{"compound": "Zn2MnSbO6", "space_group": "P21/m, No. 11", "system": "recoil-free γ-ray resonance absorption by antimony-121", "method": "r2SCAN", "isomer shift at Sb nuclei (InSb standard) [mm/s]": 7.54, "Sb quadrupole interaction eQV_zz [mm/s]": -7.56, "principal component of the electric field gradient at the antimony site [×10²¹ V/m²]": 17.2, "Sb-site field-gradient asymmetry parameter": 0.78}
{"compound": "InSb3F18", "space_group": "P-3c1, No. 165", "system": "recoil-free γ-ray resonance absorption by antimony-121", "method": "r2SCAN+rVV10", "isomer shift at Sb nuclei (InSb standard) [mm/s]": 9.52, "Sb quadrupole interaction eQV_zz [mm/s]": 4.47, "principal component of the electric field gradient at the antimony site [×10²¹ V/m²]": -10.2, "Sb-site field-gradient asymmetry parameter": 0.77}
{"compound": "RbSb(SO4)F2", "space_group": "Pna21, No. 33", "system": "recoil-free γ-ray resonance absorption by antimony-121", "method": "r2SCAN", "isomer shift at Sb nuclei (InSb standard) [mm/s]": -6.63, "Sb quadrupole interaction eQV_zz [mm/s]": 16.29, "principal component of the electric field gradient at the antimony site [×10²¹ V/m²]": -37.2, "Sb-site field-gradient asymmetry parameter": 0.21}
{"compound": "AuSb2As", "space_group": "R-3m", "system": "121Sb Mössbauer spectrum", "method": "r2SCAN", "isomer shift at Sb nuclei (InSb standard) [mm/s]": -2.52, "Sb quadrupole interaction eQV_zz [mm/s]": 0.55, "principal component of the electric field gradient at the antimony site [×10²¹ V/m²]": -1.25, "Sb-site field-gradient asymmetry parameter": 0.00}